Calculations on a neutral S vacancy in Pd3Bi2S2 (C2/m) (S-rich) with r2SCAN yield a unrelaxed formation energy of 2.03 eV and a change of net moment of 0.0 μB.